Simulation summary

With r2SCAN + spin-orbit coupling, we obtain for holes in Li2UO4 (Pnma) a Seebeck coefficient at 300 K (doping 1e+18 per cm³) of 733 μV/K, a Seebeck coefficient at 300 K (doping 1e+19 per cm³) of 534 μV/K, a Seebeck coefficient at 300 K (doping 1e+20 per cm³) of 336 μV/K and a Seebeck coefficient at 300 K (doping 1e+21 per cm³) of 140 μV/K.

Calculations on conduction electrons in Ge₃TeSe₂ (P3m1) with HSE06 + spin-orbit coupling yield a Seebeck coefficient at 300 K (doping 1e+18 per cm³) of -422 μV/K, a Seebeck coefficient at 300 K (doping 1e+19 per cm³) of -227 μV/K, a Seebeck coefficient at 300 K (doping 1e+20 per cm³) of -71 μV/K and a Seebeck coefficient at 300 K (doping 1e+21 per cm³) of -36 μV/K.

With HSE06 + spin-orbit coupling, we obtain for conduction electrons in LaBiO₃ (Pnma) a Seebeck coefficient at 300 K (doping 1e+18 per cm³) of -698 μV/K, a Seebeck coefficient at 300 K (doping 1e+19 per cm³) of -500 μV/K, a Seebeck coefficient at 300 K (doping 1e+20 per cm³) of -304 μV/K and a Seebeck coefficient at 300 K (doping 1e+21 per cm³) of -125 μV/K.

Calculations on electrons in Ru2Ge3 (P-4c2) with HSE06 + spin-orbit coupling yield a Seebeck coefficient at 300 K (doping 1e+18 per cm³) of -706 μV/K, a Seebeck coefficient at 300 K (doping 1e+19 per cm³) of -508 μV/K, a Seebeck coefficient at 300 K (doping 1e+20 per cm³) of -313 μV/K and a Seebeck coefficient at 300 K (doping 1e+21 per cm³) of -128 μV/K.

With HSE06 + spin-orbit coupling, we obtain for electrons in Zn3Al2Te6 (R3) a Seebeck coefficient at 300 K (doping 1e+18 per cm³) of -636 μV/K, a Seebeck coefficient at 300 K (doping 1e+19 per cm³) of -438 μV/K, a Seebeck coefficient at 300 K (doping 1e+20 per cm³) of -247 μV/K and a Seebeck coefficient at 300 K (doping 1e+21 per cm³) of -74 μV/K.

Calculations on conduction electrons in BiCdSe₂I (C2/m) with HSE06 + spin-orbit coupling yield a Seebeck coefficient at 300 K (doping 1e+18 per cm³) of -500 μV/K, a Seebeck coefficient at 300 K (doping 1e+19 per cm³) of -308 μV/K, a Seebeck coefficient at 300 K (doping 1e+20 per cm³) of -146 μV/K and a Seebeck coefficient at 300 K (doping 1e+21 per cm³) of -11 μV/K.

Calculations on positive charge carriers (holes) in LaTe₃ (Cmcm) with r2SCAN + spin-orbit coupling (remark: The undoped crystal's own electrons and holes change the coefficient by 10 μV/K or more up to 10²¹ per cm³ at 300 K, up to 10²¹ at 600 K and up to 10²¹ at 900 K, and the second set's often at heavier doping and lower temperature too. Those values, of which some even have their sign reversed, hang on the overlap, and on giving electrons and holes the same relaxation time. r2SCAN can close a real gap. HSE06 gives these bands no gap) yield a Seebeck coefficient at 300 K (doping 1e+18 per cm³) of -2 μV/K, a Seebeck coefficient at 300 K (doping 1e+19 per cm³) of -2 μV/K, a Seebeck coefficient at 300 K (doping 1e+20 per cm³) of -2 μV/K and a Seebeck coefficient at 300 K (doping 1e+21 per cm³) of -3 μV/K.

With HSE06 + spin-orbit coupling, we obtain for positive charge carriers (holes) in BiNb₃O₉ (P2₁/m) a Seebeck coefficient at 300 K (doping 1e+18 per cm³) of 647 μV/K, a Seebeck coefficient at 300 K (doping 1e+19 per cm³) of 449 μV/K, a Seebeck coefficient at 300 K (doping 1e+20 per cm³) of 254 μV/K and a Seebeck coefficient at 300 K (doping 1e+21 per cm³) of 85 μV/K.